Simulation summary

- Ba2ZnAsSb in P21/m: r²SCAN cell volume V 353.3 Å³, number of atoms in the cell 10, volume per atom 35.33 Å³
- rhombohedral ScZnInO4 in R3m, no. 160: SevenNet-l3i5 (machine-learned potential) unit-cell volume (hexagonal axes, 21 atoms) 274.9 Å³